Calculated properties

Sr2LaMg3Pd6Hg3 (F222) by DFT-r2SCAN -> mean bond length at the La site for 8-fold coordination 3.218 Å